Calculated properties

VSiO(PO4)2 [P4/ncc]
functional: r²SCAN+U
energy above the convex hull: 6 meV/atom
density: 3.04 g/cm^3